Computed values

## Cs$_{2}$Pb$_{2}$O$_{3}$ (I2$_{1}$3, #199), temperature: 300 K
r2SCAN+rVV10 results
cubic force at classical thermal amplitudes (% of harmonic): 24
% of heat-carrying phonon scattering from 4ph processes: 13
wave-like tunneling share of κ$_{L}$ in percent: 17

## MgSeO$_{3}$ (Pnma, #62), temperature: 600 K
DFT-r2SCAN results
cubic force at classical thermal amplitudes (% of harmonic): 20
% of heat-carrying phonon scattering from 4ph processes: 8
wave-like tunneling share of κ$_{L}$ in percent: 17

## MgGeP$_{2}$ (P-4m2, #115), temperature: 600 K
DFT-r2SCAN results
cubic force at classical thermal amplitudes (% of harmonic): 24
% of heat-carrying phonon scattering from 4ph processes: 15
wave-like tunneling share of κ$_{L}$ in percent: 1

## BaY$_{2}$O$_{4}$ (Cmcm, #63), temperature: 600 K
DFT-r2SCAN results
cubic force at classical thermal amplitudes (% of harmonic): 22
% of heat-carrying phonon scattering from 4ph processes: 11
wave-like tunneling share of κ$_{L}$ in percent: 13

## defect-spinel Al$_{2}$S$_{3}$, temperature: 300 K
DFT-r2SCAN results
cubic force at classical thermal amplitudes (% of harmonic): 16
% of heat-carrying phonon scattering from 4ph processes: 3
wave-like tunneling share of κ$_{L}$ in percent: 10

## AgZnPS$_{4}$ (I-4, #82), temperature: 600 K
DFT-r2SCAN results
cubic force at classical thermal amplitudes (% of harmonic): 26
% of heat-carrying phonon scattering from 4ph processes: 34
wave-like tunneling share of κ$_{L}$ in percent: 19

## SrCaZnP$_{2}$ (Cmc2$_{1}$, #36), temperature: 600 K
DFT-r2SCAN results
cubic force at classical thermal amplitudes (% of harmonic): 27
% of heat-carrying phonon scattering from 4ph processes: 8
wave-like tunneling share of κ$_{L}$ in percent: 16

## Ga(SO$_{4}$)F (C2/c, #15), temperature: 300 K
DFT-r2SCAN results
cubic force at classical thermal amplitudes (% of harmonic): 13
% of heat-carrying phonon scattering from 4ph processes: 20
wave-like tunneling share of κ$_{L}$ in percent: 7

## ZnIn2SnAs4 (I-42m), at 600 K
r2SCAN+rVV10 results
cubic force at classical thermal amplitudes (% of harmonic): 25
% of heat-carrying phonon scattering from 4ph processes: 25
wave-like tunneling share of κ$_{L}$ in percent: 2

## chalcopyrite AgAlS$_{2}$, temperature: 300 K
DFT-r2SCAN results
cubic force at classical thermal amplitudes (% of harmonic): 21
% of heat-carrying phonon scattering from 4ph processes: 31
wave-like tunneling share of κ$_{L}$ in percent: 14

## orthorhombic perovskite SmFeO$_{3}$, temperature: 600 K
r2SCAN+U results
cubic force at classical thermal amplitudes (% of harmonic): 20
% of heat-carrying phonon scattering from 4ph processes: 11
wave-like tunneling share of κ$_{L}$ in percent: 20

## Ga$_{2}$(SeO$_{3}$)$_{3}$ (P6$_{3}$/m, #176), temperature: 600 K
DFT-r2SCAN results
cubic force at classical thermal amplitudes (% of harmonic): 20
% of heat-carrying phonon scattering from 4ph processes: 13
wave-like tunneling share of κ$_{L}$ in percent: 18

## Sm(SO$_{4}$)(OH) (P2$_{1}$/c, #14), temperature: 300 K
DFT-r2SCAN results
cubic force at classical thermal amplitudes (% of harmonic): 14

## Nb$_{2}$Al (P4$_{2}$/mnm, #136), temperature: 300 K
DFT-r2SCAN results
cubic force at classical thermal amplitudes (% of harmonic): 12
% of heat-carrying phonon scattering from 4ph processes: 2
wave-like tunneling share of κ$_{L}$ in percent: 2

## RhTe$_{6}$I$_{3}$ (R-3c, #167), temperature: 300 K
r2SCAN+rVV10 results
cubic force at classical thermal amplitudes (% of harmonic): 18
% of heat-carrying phonon scattering from 4ph processes: 16
wave-like tunneling share of κ$_{L}$ in percent: 11

## Ba$_{3}$LaRhO$_{6}$ (R-3c, #167), temperature: 300 K
DFT-r2SCAN results
cubic force at classical thermal amplitudes (% of harmonic): 16
% of heat-carrying phonon scattering from 4ph processes: 4
wave-like tunneling share of κ$_{L}$ in percent: 9

## Nd$_{2}$WO$_{6}$ (P2$_{1}$2$_{1}$2$_{1}$, #19), temperature: 300 K
DFT-r2SCAN results
cubic force at classical thermal amplitudes (% of harmonic): 15
% of heat-carrying phonon scattering from 4ph processes: 4
wave-like tunneling share of κ$_{L}$ in percent: 13

## Sc$_{2}$Ti$_{2}$O$_{7}$ (C2/m, #12), temperature: 600 K
DFT-r2SCAN results
cubic force at classical thermal amplitudes (% of harmonic): 21
% of heat-carrying phonon scattering from 4ph processes: 21
wave-like tunneling share of κ$_{L}$ in percent: 24

## ZrSeS (P3m1, #156), temperature: 600 K
r2SCAN+rVV10 results
cubic force at classical thermal amplitudes (% of harmonic): 25
% of heat-carrying phonon scattering from 4ph processes: 13
wave-like tunneling share of κ$_{L}$ in percent: 3

## GeO$_{2}$ (I-4m2, #119), temperature: 600 K
DFT-r2SCAN results
cubic force at classical thermal amplitudes (% of harmonic): 21

## Ba2GeAs2 (P21/c), at 600 K
r2SCAN+rVV10 results
cubic force at classical thermal amplitudes (% of harmonic): 28
% of heat-carrying phonon scattering from 4ph processes: 9
wave-like tunneling share of κ$_{L}$ in percent: 18

## Lu4Hf3O12 (P-1), at 300 K
DFT-r2SCAN results
cubic force at classical thermal amplitudes (% of harmonic): 14
% of heat-carrying phonon scattering from 4ph processes: 5
wave-like tunneling share of κ$_{L}$ in percent: 8

## Co$_{3}$Ru (P-6m2, #187), temperature: 600 K
DFT-r2SCAN results
cubic force at classical thermal amplitudes (% of harmonic): 24
% of heat-carrying phonon scattering from 4ph processes: 22
wave-like tunneling share of κ$_{L}$ in percent: 7

## double perovskite Sr$_{2}$AlTaO$_{6}$, temperature: 300 K
DFT-r2SCAN results
cubic force at classical thermal amplitudes (% of harmonic): 12
% of heat-carrying phonon scattering from 4ph processes: 16
wave-like tunneling share of κ$_{L}$ in percent: 8